Computed values

* Pd8AuAs2 in C2/m: r2SCAN ΔE_hull 37 meV atom⁻¹, cohesive energy per atom 4.08 eV per atom, DOS at the Fermi level 0.41 per eV per atom, bare Sommerfeld coefficient 10.7 mJ/(mol K²), D_calc 11.32 g/cm³, formation energy per atom including spin-orbit coupling -0.261 eV per atom